Calculated properties

Formula, Symmetry, Functional, Result
Ge₇SiSn₂, #8, AM05, cell volume V 505.8 Å³; number of formula units Z 2
As₄HfNi₂Pd₂Zr₂, #6, r2SCAN, cell volume V (Z = 1) 187.7 Å³; volume per atom 17.06 Å³
MgCdS2, P3m1, PBEsol, cell volume V 95.86 Å³; number of atoms in the cell 4; volume per atom 23.96 Å³
OsRe₈W₆, #136, r2SCAN, cell volume V (30 atoms) 459.0 Å³; volume per atom 15.30 Å³